Computed values

Calculations on Sn₅La₃ in Cmcm, No. 63 with GGA-PBE yield a cell volume (32 atoms) of 944.0 Å³.
Calculations on MgPd in P4/mmm, No. 123 with WC yield a unit cell volume (2 atoms) of 31.38 Å³.
Calculations on BeLi₂SiTe₄ in I-4, No. 82 with r2SCAN+D3(BJ)-ATM yield a unit-cell volume of 432.1 Å³, a number of atoms in the cell of 16 and a volume per atom of 27.01 Å³.
With r²SCAN, we obtain for CaSr₁₁ in P4/mmm, No. 123 a unit cell volume of 670.8 Å³ and a number of atoms in the cell of 12.